| crystal | symmetry | method | remark | result |
|---|---|---|---|---|
| FeAlNa$_2$O$_4$ | P2/m | DFT-HSE06 | - | magnetic moment per formula unit 0.00 μB |
| ErPtSi | P-62m | DFT-PBE | 4f moments left out | net moment per formula unit 0.00 μB |
| TmNiAl2 | Cmcm | DFT-PBE | 4f moments left out | magnetic moment 0.00 μB/formula unit |
| PdMn$_2$Cr | Fm$\bar{3}$m | DFT-PBEsol | doubtful | magnetic moment 4.74 μB/formula unit |